Calculated properties

According to r²SCAN, a (150)-oriented surface of LaGe (lanthanum germanide) in Cmcm has a γ_surf of 0.95 J/m².

According to r²SCAN, intermetallic YSc in Pnma has an avg. Bader vol. (Y) of 27.1 Å³ and an avg. Bader vol. (Sc) of 31.3 Å³.

According to the study of doping limits (r2SCAN+rVV10, against HSE06's band edges), Mg3TeSe2 in Cmcm has a p-type doping limit relative to the valence band maximum of 0.01 eV, an n-type doping limit (E_CBM − EF) of 0.11 eV and a larger of the doping-limit offsets EC − E_lim(n) and E_lim(p) − EV of 0.11 eV.

At the HSE level, Ca6TiO8 (calcium titanium oxide) in Fm-3m shows a calculated E_gap of 5.20 eV.